DFT results

Task: estimate the PET-MAD-S 1.6 (machine-learned potential) result for Pb3Sn2ZnTe6 (#99).
Answer: cell volume (12 atoms) 391.4 Å³ and volume per atom 32.62 Å³

Task: estimate the optB86b-vdW result for NiGe (nickel germanide) (#12).
Answer: cell volume (16 atoms) 218.1 Å³

Task: estimate the PBEsol result for AgTaSe2S (Cmc21).
Answer: cell volume (20 atoms) 392.2 Å³

Q: What does HSE06 give for K2TeAt6 (I4/m)?
A: The cell volume (18 atoms) is 839.3 Å³.

Q: What does PBE give for KO3Br (#160)?
A: The cell volume (hexagonal axes) is 281.6 Å³ and the number of atoms in the cell is 15.

Q: What does r²SCAN+rVV10 give for Sb2POF13 (P21/c)?
A: The cell volume is 991.4 Å³ and the number of atoms in the cell is 68.

Q: What does N12 give for Cd3SnSe3Te (#38)?
A: The cell volume (Z = 2) is 395.7 Å³.

Task: estimate the r2SCAN result for VPd5Pt6 (#71).
Answer: cell volume 356.6 Å³, number of formula units Z 2 and volume per atom 14.86 Å³

Task: estimate the r2SCAN result for LuMoO4Br (#2).
Answer: cell volume (14 atoms) 240.5 Å³ and volume per atom 17.18 Å³

Task: estimate the r2SCAN result for BaAl2Te2Se2 (#66).
Answer: cell volume (28 atoms) 924.8 Å³

Q: What does PBEsol give for SrEuSi3Ge (#44)?
A: The cell volume (12 atoms) is 258.3 Å³.

Task: estimate the PET-MAD-S 1.6 (machine-learned potential) result for InAl3P2As2 (#35).
Answer: cell volume 366.9 Å³ and number of formula units Z 2

Q: What does PET-OMat-S (machine-learned potential) give for Hf2W2C3 (#166)?
A: The cell volume (hexagonal axes) is 268.6 Å³ and the number of formula units Z is 3.

Q: What does HSE06 give for KCaI3 (potassium calcium iodide) (#63)?
A: The cell volume is 828.4 Å³ and the number of atoms in the cell is 20.

Task: estimate the PBEsol result for Rb2TlCl5 (#107).
Answer: cell volume 529.3 Å³ and number of atoms in the cell 16

Task: estimate the HSEsol result for TiMn2 (#194).
Answer: cell volume (12 atoms) 190.7 Å³

Task: estimate the r2SCAN result for AcPt3 (#221).
Answer: cell volume (Z = 1) 79.48 Å³

Task: estimate the r²SCAN+D4 result for tetragonal diiron boride (#140).
Answer: cell volume 108.7 Å³, number of atoms in the cell 12 and volume per atom 9.060 Å³

Q: What does r2SCAN give for MgCoNi (#63)?
A: The cell volume is 313.7 Å³ and the number of formula units Z is 8.

Q: What does PET-OMAD-S (machine-learned potential) give for TlAu3NI (P3m1)?
A: The cell volume (6 atoms) is 158.3 Å³.

Q: What does PBE give for rocksalt zinc oxide (#225)?
A: The cell volume is 81.00 Å³ and the number of atoms in the cell is 8.

Q: What does r2SCAN give for WTaCuAl5 (#123)?
A: The cell volume (8 atoms) is 119.5 Å³.

Q: What does AM05 give for LaAg5 (#191)?
A: The cell volume (Z = 1) is 124.6 Å³.

Q: What does PET-MAD-S 1.6 (machine-learned potential) give for Cu8Ge (#139)?
A: The cell volume (18 atoms) is 213.5 Å³ and the volume per atom is 11.86 Å³.

Q: What does r2SCAN give for YOI (P4/nmm)?
A: The cell volume is 147.9 Å³ and the number of formula units Z is 2.

Task: estimate the PBE result for B4 magnesium sulfide.
Answer: cell volume 92.19 Å³ and number of atoms in the cell 4

Q: What does r²SCAN+rVV10 give for Cs2NaPCl6 (Fm-3m)?
A: The cell volume (Z = 4) is 1096 Å³.

Task: estimate the r2SCAN result for TaTi2O6 (P-31m).
Answer: cell volume 95.76 Å³ and number of formula units Z 1

Q: What does r2SCAN give for Sc3RuAl2 (#123)?
A: The cell volume is 109.7 Å³ and the number of formula units Z is 1.

Q: What does PBEsol give for LiTi2Zn2Al (#123)?
A: The cell volume is 88.62 Å³ and the number of formula units Z is 1.

Task: estimate the r2SCAN result for Ge11Si (#8).
Answer: cell volume 542.0 Å³ and number of formula units Z 2

Task: estimate the r2SCAN result for YHfSb (#129).
Answer: cell volume (6 atoms) 150.2 Å³